DFT results

Calculations on Zr₃Ta₆B₂C in C2/m, monoclinic with PET-MAD-S 1.6 (machine-learned potential) yield an enthalpy of formation of -0.3 eV/atom.
Calculations on TiVC₂ in C2/m, monoclinic with r²SCAN yield an enthalpy of formation of -0.8 eV/atom.